First-principles data

According to r2SCAN, PtIn6Ge2O9 [Fm-3m] has a root-mean-square displacement of Pt along one axis at 298 K of 0.068 angstrom, a root-mean-square displacement of In along one axis at 298 K of 0.078 angstrom, a root-mean-square displacement of Ge along one axis at 298 K of 0.067 angstrom and a root-mean-square displacement of O along one axis at 298 K of 0.089 angstrom.

According to HSE06, Y8Te3Se [Amm2] has a DOS within ~0.4 eV of EF of 0.608 states/eV per atom.

At the r2SCAN level, Na3CoMn3S8 (sodium cobalt manganese sulfide) [#166] shows a ΔEf of -1.0 eV per atom.

According to r2SCAN+rVV10, amorphous Se0.76Si0.15Sn0.09 (remark: a learned potential made the glass) has a density ρ of 4.082 g cm⁻³, a Young's modulus (Y) of 14.272 GPa, an average coordination number Z of 2.500, a mean bond length of 2.391 angstrom and a ΔE_form of -0.240 eV per atom.

According to r2SCAN, NaPtTeO6 [#163] has a calculated bandgap energy of 0.0 eV.

According to r2SCAN+rVV10, SnSe(010) (Cmcm)/tetragonal MgF2(100) has a work per unit area to separate the interface into two free surfaces of 0.25 J m-2, a shortest interatomic distance across the interface of 3.00 angstrom and an interface dipole of -0.18 eV.

According to r2SCAN+U, CrNb2O6 (chromium niobium oxide) [#15] has a phonon cutoff frequency of 919 cm-1, a frequency of the uppermost LO branch as q → 0 of 913 cm-1, an average phonon frequency ⟨ω⟩ of 372 cm-1, a Debye temperature from the mean phonon frequency of 714 K, a widest phononic band gap of 0 cm-1 and a zero-point vibrational energy of 69.2 meV per atom.

According to r2SCAN+rVV10, a (110)-oriented surface of Sr5Al2As6 (strontium aluminum arsenide) [#55] (Al termination above As) has an isotropic surface stress f (tensile positive) of 1.4 N/m.